DFT results

Mn3(BO3)2(011) (Pnnm) by the study of adsorption in HSE06 (starting from r2SCAN's structures) => adsorption energy of OH by HSE06 0.38 eV